First-principles data

Compound  Space group  Case  Theory  Magnetic ions' share of the states at the poorer edge of the gap by DMFT, taken as 0 if there is no gap or a wide band sets it [%]
NbMnFeAl  F-43m  double counting: fixed, bands: r2scan, kelvin: 600  r2SCAN+DMFT at 600 K with a fixed double counting  0.00